When TbCoSi2 in Cmcm is calculated with r2SCAN, the superconducting temperature at other mu star without 4f moments (0.10) is 2.0 K and the superconducting temperature at other mu star without 4f moments (0.16) is 0.55 K.